[r2SCAN+rVV10] caesium metaarsenite (P2₁2₁2₁): average volume per atom = 23.2 A^3/atom